PBEsol+D3(BJ) gives monoclinic Au3AlO6 [No. 12] a theoretical minimum direct band gap of 0.953 eV.